DFT results

When Sn substituting for As in BaZrAs2O8 in P-3 (1 in 6) is calculated with HSE06, the calculated ε(lowest unoccupied) − ε(highest occupied) is 2.951 eV, the total magnetic moment per cell is 1 μB and the maximum local spin moment is 0.706 μB.
When Ag<sub>5</sub>Al<sub>2</sub> in P-1 is calculated with SG4, the N(E) within ~0.2 eV of E<sub>F</sub> is 0.265 states/eV per atom.
When Ag<sub>2</sub>BaInZn in Imm2 is calculated with r2SCAN, the imaginary part of the interband dielectric function at 0.5 eV is 58, the imaginary part of the interband dielectric function at 0.75 eV is 42, the imaginary part of the interband dielectric function at 1 eV is 35, the imaginary part of the interband dielectric function at 1.25 eV is 33, the imaginary part of the interband dielectric function at 1.5 eV is 23 and the imaginary part of the interband dielectric function at 2 eV is 10.
When Ag<sub>5</sub>AuGa<sub>2</sub> in Immm is calculated with r2SCAN, the silver 4d occupation number per atom is 9.8, the E<sub>F</sub>-referenced center of mass of the occupied Ag 4d partial DOS is -5.09 eV, the gold 5d occupation number per atom is 9.7, the E<sub>F</sub>-referenced center of mass of the occupied Au 5d partial DOS is -4.53 eV, the gallium 4s occupation number per atom is 1.4 and the E<sub>F</sub>-referenced center of mass of the occupied Ga 4s partial DOS is -6.44 eV.
When B4N3As in P3m1 (+2.4% biaxial strain in the (0001) plane, other dimensions held) is calculated with r2SCAN (remark: doubtful: the k-mesh, or the interpolation on it, may be too coarse), the EPC constant λ is 0.560.
When Rh<sub>7</sub>Sn in Fm-3m is calculated with HSE12s, the lowest Γ-point phonon frequency excluding acoustic modes (imaginary reported as negative) is 110.2 cm-1.
We ran r²SCAN + SOC on electron transport in M-LiO<sub>8</sub>Ta<sub>3</sub> and found that its maximum S²σ/τ at room temperature is 10 ×10¹⁰ W/(m K² s), its maximum S²σ/τ at 600 K is 20 ×10¹⁰ W/(m K² s) and its maximum S²σ/τ at 900 K is 25 ×10¹⁰ W/(m K² s).
When FeMnV<sub>6</sub> in P4/mmm is calculated with r2SCAN, the mean Mn spin magnetic moment including the spin polarization it induces is 1.75 μB and the mean Fe spin magnetic moment including the spin polarization it induces is 1.63 μB.
When SbScZr in I4/mmm is calculated with r2SCAN, the bare Drude plasma energy is 3.50 eV, the smallest principal value of unscreened ħω_p is 2.53 eV, the position of the lowest plasmon resonance is 16.63 eV, the solar absorptance of an opaque sample is 48 %, the visible light transmittance of a 10 nm film is 37 % and the hyperbolic window width is 0.00 eV.
When Mo<sub>9</sub>Ta<sub>2</sub> in C2/m is calculated with r2SCAN, the rigidity modulus is 119 GPa, the Young's modulus is 311 GPa, the ν is 0.30, the mass density is 11.6 g/cm³, the K is 262 GPa and the universal elastic anisotropy index is 0.26.
We ran r²SCAN with HSE06 band edges on crystalline W3AlN4 on amorphous HfSiO4 with 2 O/nm² between them (remark: a learned potential made the glass; doubtful) and found that its Φ<sub>Bp</sub> is 3.879 eV.
When In<sub>10</sub>Pb<sub>6</sub>S<sub>21</sub> in C2/m is calculated with r²SCAN shifted to the HSE06 gap, the calculated E<sub>onset</sub> − E<sub>g</sub> is 0.25 eV, the photon energy at which the direct absorption coefficient reaches 10 μm⁻¹ is 2.62 eV, the direct-transition absorption coefficient α(589 nm) is 1.9 per μm and the maximum theoretical PV efficiency for a 0.5-micrometer-thick absorber (direct absorption only) is 20.8 %.
We ran r²SCAN+U+rVV10 on F<sub>8</sub>FeSb<sub>2</sub> in P-1 and found that its energy above hull (E<sub>hull</sub>) is 24 meV per atom, its mass density is 4.74 g/cm³ and its formation energy with SOC is -2.469 eV per atom.
When Eu<sub>2</sub>MgO<sub>6</sub>V in C2/m is calculated with r2SCAN, the formation energy is -3.08 eV per atom.
When Mg<sub>3</sub>N<sub>6</sub>Ti<sub>2</sub>Zr in C2/m is calculated with r2SCAN, the V<sub>zz</sub> at the Zr nucleus is 2.56 ×10²¹ V/m², the electric field gradient asymmetry η at the zirconium nucleus is 0.17, the abs(C<sub>Q</sub>) for Zr is 10.9 MHz, the frequency of the uppermost Zr NQR line is 3.25 MHz, the V<sub>zz</sub> at the Ti nucleus is -0.21 ×10²¹ V/m² and the electric field gradient asymmetry η at the titanium nucleus is 0.26.
We ran r2SCAN on Co2PtS4 in Fd-3m (at 300 K) and found that its frequency ω at which the normalized cumulative κ<sub>L</sub> of 100 nm grains reaches 50% is 71 cm-1 and its frequency ω at which the normalized cumulative κ<sub>L</sub> of 100 nm grains reaches 90% is 219 cm-1.